First-principles data

Compound  Space group  Functional  Remark  Result
warwickite Fe2BO4  Pnma, No. 62  DFT-r2SCAN  -  total magnetic moment 0.29 μB/formula unit
Cr2SnTe5  C2/m, No. 12  r2SCAN+rVV10  the magnetic order is undecided  total magnetic moment 0.00 μB per formula unit
TiSCl  Pmmn, No. 59  r2SCAN+rVV10  -  magnetic moment 0.00 μB/formula unit
LiCoPO4  I-4, No. 82  DFT-r2SCAN  another spin order may be lower  total magnetic moment per formula unit 3.00 Bohr magnetons
YMn6Ge6  P6/mmm, No. 191  DFT-PBE  -  magnetic moment per formula unit 0.00 μB
CsLi3Ba3Pt3  P4/nmm, No. 129  r2SCAN+rVV10  -  total spin moment 0.02 μB/formula unit
wurtzite ZnSe  -  DFT-HSE06  -  magnetic moment 0.00 μB per formula unit
Mn3Be2N  C2/m, No. 12  r2SCAN+rVV10  -  total magnetic moment per formula unit 0.00 μB
MnRhCoSi  F-43m, No. 216  DFT-r2SCAN  -  total magnetic moment per formula unit 5.00 Bohr magnetons
ZnMn2MoO6  R3, No. 146  r2SCAN+U+rVV10  -  total magnetic moment per formula unit 0.00 μB
PdFePt2Ni4  Pmmm  DFT (LDA)  another spin order may be lower  magnetic moment 5.81 μB/formula unit
LaNd2SnO  P4/mmm  DFT-PBEsol  another spin order may be lower  net magnetic moment 7.91 μB/formula unit
Mn3Be2Al  P-3m1, No. 164  DFT-r2SCAN  -  total magnetic moment 0.00 μB per formula unit
MgVI4  P2/m, No. 10  DFT-PBEsol  another spin order may be lower  total spin moment 3.0 μB per formula unit
La2C2Te  C2/c, No. 15  DFT-r2SCAN  -  net moment 0.00 μB/formula unit
Zr3InS  Cmcm  DFT-r2SCAN  -  total spin moment 0.00 μB/formula unit
double perovskite Ba2EuSbO6  -  DFT-PBE  -  net moment 6.0 μB/formula unit
cubic CdIn2S4  -  DFT-HSE06  -  total magnetic moment per formula unit 0.00 Bohr magnetons
WNi6Sn  Pmm2  DFT-r2SCAN  -  total spin moment 0.00 μB/formula unit
Zr3B4Se  P-6m2, No. 187  DFT-PBEsol  -  net moment per formula unit 0.00 μB
CsAs2S3  Pmmn, No. 59  r2SCAN+rVV10  -  net moment 0.00 μB/formula unit
BaGeAs2  I-42d, No. 122  DFT-r2SCAN  -  total spin moment 0.00 μB per formula unit
Cr2SeO6  P42/mnm  DFT-r2SCAN  -  magnetic moment per formula unit 0.00 μB
Mg2Ga2(CN2)5  C2/m, No. 12  r2SCANh  -  magnetic moment 0.00 μB per formula unit
C2H20CuLi2N6O22P6  P-1, No. 2  r2SCAN+rVV10  -  magnetic moment 1.00 μB/formula unit
Li2MnH5  Cmcm, No. 63  DFT-PBE  -  net moment 0.00 μB/formula unit
Rb2AgBrCl3  Amm2, No. 38  r2SCAN+rVV10  -  net moment per formula unit 0.00 μB
HfS  P63/mmc  DFT-r2SCAN  -  magnetic moment per formula unit 0.00 μB
CaFe2ZrO6  R32, No. 155  BLYP  another spin order may be lower  magnetic moment per formula unit 5.79 μB
VNi2Ir  I4/mmm, No. 139  DFT-r2SCAN  -  magnetic moment per formula unit 1.29 μB
VReGa8  Pm-3m, No. 221  DFT-r2SCAN  -  net magnetic moment 0.00 μB per formula unit
Tl2AlSe2Br  Cccm, No. 66  r2SCAN+rVV10  -  total magnetic moment 0.00 μB per formula unit